{"compound": "CdRhNiPb", "space_group": "F-43m", "method": "PBEsol+DMFT", "electronic heat capacity coefficient γ [mJ/(mol K²)]": 8.860}
{"compound": "Ba2RuZnO6", "space_group": "Fm-3m", "system": "+2% uniaxial strain along [111], other dimensions held", "method": "PBEsol+DMFT", "remark": "not the ground state", "electronic heat capacity coefficient γ [mJ/(mol K²)]": 49.34}
{"compound": "Y4Co3Zn", "space_group": "Pmm2", "system": "-1% isotropic strain within the (010) plane", "method": "PBEsol+DMFT", "electronic heat capacity coefficient γ [mJ/(mol K²)]": 35.424}
{"compound": "Ti4CuGaN2", "space_group": "P-6m2", "method": "PBEsol+DMFT", "electronic heat capacity coefficient γ [mJ/(mol K²)]": 13.896}